Calculated properties

formula, symmetry, theory, result
ordered CaI0.5Br1.5, P-3m1, r2SCAN+rVV10 shifted to the HSE06 gap, zero-frequency electronic refractive index 1.80; optical permittivity ε_opt 3.25; refractive index n (λ = 589 nm) 1.84; long-wavelength birefringence 0.023; birefringence Δn at 589 nm 0.025; Abbe's number 32
TlGeClF2, P21/m, r2SCAN+rVV10 shifted to the HSE06 gap, zero-frequency electronic refractive index 1.93; optical permittivity ε_opt 3.71; refractive index n (λ = 589 nm) 1.99; long-wavelength birefringence 0.203; birefringence Δn at 589 nm 0.244; Abbe's number 21
LiEu2RuO6, P21/c, r2SCAN shifted to the HSE06 gap, zero-frequency electronic refractive index 2.50; optical permittivity ε_opt 6.23; refractive index n (λ = 589 nm) 2.85; long-wavelength birefringence 0.257; birefringence Δn at 589 nm 0.534; direct optical absorption onset E_onset at 1 μm⁻¹ 2.55 eV
CrF6MgNa, P-31c, r2SCAN+U shifted to the HSE06 gap, zero-frequency electronic refractive index 1.43; optical permittivity ε_opt 2.04; refractive index n (λ = 589 nm) 1.44; long-wavelength birefringence 0.027; birefringence Δn at 589 nm 0.028; Abbe's number 77
K2ErBiSe4, P2/m, r2SCAN+rVV10 shifted to the HSE06 gap, zero-frequency electronic refractive index 2.60; optical permittivity ε_opt 6.77; refractive index n (λ = 589 nm) 2.87; long-wavelength birefringence 0.233; birefringence Δn at 589 nm 0.352; direct optical absorption onset E_onset at 1 μm⁻¹ 2.76 eV
NaPdPSe4, I4/mcm, r2SCAN+rVV10 shifted to the HSE06 gap, zero-frequency electronic refractive index 2.56; optical permittivity ε_opt 6.56; refractive index n (λ = 589 nm) 2.89; long-wavelength birefringence 0.594; birefringence Δn at 589 nm 0.909; direct optical absorption onset E_onset at 1 μm⁻¹ 2.45 eV
InCm2SbO7, Imma, r2SCAN shifted to the HSE06 gap, zero-frequency electronic refractive index 2.03; optical permittivity ε_opt 4.11; refractive index n (λ = 589 nm) 2.07; long-wavelength birefringence 0.003; birefringence Δn at 589 nm 0.003; Abbe's number 35
AsInO4, I4_1/a, r2SCAN shifted to the HSE06 gap, zero-frequency electronic refractive index 1.96; optical permittivity ε_opt 3.83; refractive index n (λ = 589 nm) 2.00; long-wavelength birefringence 0.033; birefringence Δn at 589 nm 0.034; Abbe's number 32